Calculated properties

At the GGA-PBEsol level, FeIr2Sn3 in Cmmm (remark: another spin order may be lower) shows a magnetic moment per formula unit of 1.74 μB.
At the r²SCAN level, AlFe8Mn3S16 in P-4m2 shows a magnetic moment per formula unit of 24.00 μB.
At the GGA-PBEsol level, Fe3O12Sr4W in P4/mmm shows a magnetic moment per formula unit of 10.87 μB.
According to revTPSS, TaW in Cmmm has a magnetic moment per formula unit of 0.00 μB.
At the r²SCAN level, Ge2Li2Pr in I4/mmm (remark: 4f moments left out) shows a magnetic moment per formula unit of 0.00 μB.
According to r²SCAN, Br2CsMn2Sb in P-42m (remark: the magnetic order is undecided) has a magnetic moment per formula unit of 0.00 μB.
At the r²SCAN level, Ba4O15Sn5Sr in P4/mmm shows a magnetic moment per formula unit of 0.00 μB.
At the r²SCAN level, O6OsSb2 in P-1 shows a magnetic moment per formula unit of 0.00 μB.
At the r²SCAN+rVV10 level, NiSnSb2S6 in R3 shows a magnetic moment per formula unit of 0.00 μB.
At the HSE06+D3 level, Cl2Hg3Te2 in I2_13 shows a magnetic moment per formula unit of 0.00 μB.
At the r²SCAN+rVV10 level, Rb2TlTcI8 in P2/m shows a magnetic moment per formula unit of 0.00 μB.
According to r²SCAN+rVV10, Ho3STl in Pnma (remark: 4f moments left out; the magnetic order is undecided) has a magnetic moment per formula unit of 0.74 μB.
At the r²SCAN level, ThB12H12 in Cc shows a magnetic moment per formula unit of 0.00 μB.
At the r²SCAN level, RhPt2Zn in R-3m (remark: another spin order may be lower) shows a magnetic moment per formula unit of 1.35 μB.
According to PBE0, Nb3O9Sc in C2/c has a magnetic moment per formula unit of 0.00 μB.
According to r²SCAN, STe7Zn8 in F-43m has a magnetic moment per formula unit of 0.00 μB.
At the r²SCAN+rVV10 level, MnSe in P63mc shows a magnetic moment per formula unit of 0.00 μB.
According to r²SCAN, Ca2FeO6Zr in Fm-3m (remark: another spin order may be lower) has a magnetic moment per formula unit of 2.0 μB.
At the r²SCAN+rVV10 level, AsFeSn in P2_13 shows a magnetic moment per formula unit of 0.00 μB.
At the r²SCAN level, Ga2Y in P6/mmm shows a magnetic moment per formula unit of 0.00 μB.
At the r²SCANh level, C14 YOs2 in P63/mmc shows a magnetic moment per formula unit of 0.47 μB.
At the r²SCAN level, CdMg2S4Zn in I-42m shows a magnetic moment per formula unit of 0.00 μB.
According to GGA-PBEsol, Co3FeS8 in R-3 has a magnetic moment per formula unit of 2.58 μB.
According to GGA-PBE, CdNaO4V in Cmcm has a magnetic moment per formula unit of 0.00 μB.